AuCu6Pt5 (Cmmm, No. 65) by r2SCAN => conventional cell volume 327.1 Å³, number of atoms in the cell 24
AlRu2W (Fm-3m, No. 225) by r2SCAN => volume of the conventional unit cell (Z = 4) 225.0 Å³, volume per atom 14.06 Å³
Sn3Np (P4/mmm, No. 123) by PBEsol => cell volume V 95.34 Å³, number of atoms in the cell 4, volume per atom 23.84 Å³
L12 FeCu3 (Pm-3m) by PBEsol (remark: not the ground state) => cell volume (Z = 1) 45.99 Å³, volume per atom 11.50 Å³
TcAgLi2F8 (Cmmm, No. 65) by r2SCAN => cell volume V (Z = 2) 290.2 Å³
SnMg4GeO8 (F-43m, No. 216) by PBEsol => volume of the conventional unit cell (56 atoms) 599.7 Å³, volume per atom 10.71 Å³
CuLuOS (Cmme, No. 67) by r2SCAN+D3(BJ) => unit cell volume 243.3 Å³, number of formula units Z 4, volume per atom 15.21 Å³
Cu2ICl3 (Pm, No. 6) by r2SCAN+rVV10 => unit-cell volume (6 atoms) 144.7 Å³
CoBe12 (I4/mmm) by r2SCAN => conventional cell volume 208.0 Å³, number of formula units Z 2
W2FeNaO8 (P2/c, No. 13) by r2SCAN+U => volume of the conventional unit cell (24 atoms) 282.5 Å³
ZnMg3O4 (P4/mmm, No. 123) by RPBE => unit cell volume 81.07 Å³, number of formula units Z 1
CdPbSSe (P4/mmm, No. 123) by PBEsol => unit-cell volume 95.72 Å³, number of formula units Z 1, volume per atom 23.93 Å³
NiPdCo2Fe4 (P4mm, No. 99) by PBEsol => unit cell volume 92.36 Å³, number of formula units Z 1
Ca4P2ClI (R-3m, No. 166) by r2SCAN => unit cell volume (hexagonal axes) 661.8 Å³, number of atoms in the cell 24
VAg3S3Se (R3m, No. 160) by LDA+U => cell volume (hexagonal axes) 593.2 Å³, number of formula units Z 3, volume per atom 24.72 Å³
NiRh3As2 (Ibam) by r2SCAN => unit-cell volume 335.5 Å³, number of formula units Z 4, volume per atom 13.98 Å³
Al7Mg (P-6m2, No. 187) by PBE+D3 => cell volume 133.7 Å³, number of formula units Z 1
PdBa2O4 (Cmmm, No. 65) by PBEsol => volume of the conventional unit cell (Z = 2) 269.7 Å³, volume per atom 19.26 Å³
AuGaS2 (I-42d) by HSE06 => conventional cell volume (Z = 4) 339.0 Å³, volume per atom 21.19 Å³
Ga2Ni4GdLa (P-6m2, No. 187) by PBEsol => volume of the unit cell (8 atoms) 135.2 Å³
Mo2LaSi2C (P4/mmm, No. 123) by PET-OMAD-S (machine-learned potential) => cell volume (6 atoms) 95.98 Å³
ThSrBr6 (Pmma, No. 51) by r2SCAN+D3(BJ) => conventional cell volume 479.7 Å³, number of formula units Z 2
La2NH3 (C2/m, No. 12) by r2SCAN => unit cell volume (Z = 4) 389.5 Å³, volume per atom 16.23 Å³
ZrHfS4 (P21/m, No. 11) by CHGNet 0.3.0+D3(BJ) (machine-learned potential) => unit cell volume 236.1 Å³, number of formula units Z 2